Computed values

Crystal  Space group  Theory  Result
Zr₂S₂SeTe  P3m1, #156  rev-vdW-DF2  unit cell volume 151.9 Å³; number of formula units Z 1
Cd-Zn compound Cd₂Zn₃  P3̄m1, #164  PBEsol  unit cell volume 93.59 Å³; number of atoms in the cell 5
rhenium fluoride ReF₄  I4/mmm, #139  r²SCAN+rVV10  unit-cell volume (Z = 2) 119.5 Å³; volume per atom 11.95 Å³
SrAl2Te4  Cccm  r²SCAN+rVV10  cell volume (Z = 4) 928.2 Å³; volume per atom 33.15 Å³
AgSbV₂O₆  R3, #146  CHGNet 0.3.0 (machine-learned potential)  unit cell volume (hexagonal axes, 30 atoms) 403.0 Å³; volume per atom 13.43 Å³
InAgSTe  R3m, #160  HSE06  cell volume V (hexagonal axes) 354.4 Å³; number of formula units Z 3
TlPdGaF6  P312  r²SCAN  unit cell volume (Z = 1) 154.3 Å³; volume per atom 17.14 Å³
PtAgCuIn  Pmmm  WC  volume of the unit cell (4 atoms) 63.35 Å³